Within DFT-PBEsol, Va_{Cu}^0 (site 2 of 3) in tetragonal La2Cu4Zn3In (P-4m2, tetragonal) (supercell size: 30 atoms, reference: pure elements) is found to have a formation energy E_f of 0.44 eV. Va_{Na}^0 in cubic Na8SnSb4 (Fd-3m, cubic) (Wyckoff position 16c at (0, 0, 0), Na-rich limit) was studied in r2SCAN+rVV10, where its formation energy E_f equals 1.46 eV. Va_{Tl}^0 in monoclinic Tl2Te2O5 (P2_1/c, monoclinic) (lattice site 4e, (x, y, z) = (0.27, 0.55, 0.01), at the Tl-rich chemical potential) was studied in r2SCAN+rVV10, where its formation energy E_f equals 2.39 eV. Within DFT-r2SCAN, a neutral Nb vacancy in Sr2YNbO6 (P21/c) (Nb-rich) is found to have a formation energy E_f of 16.83 eV.